Simulation summary

r2SCAN+rVV10, from the optical spectrum gives Z phase (NbCrN) a conduction-electron plasma energy of 4.87 eV.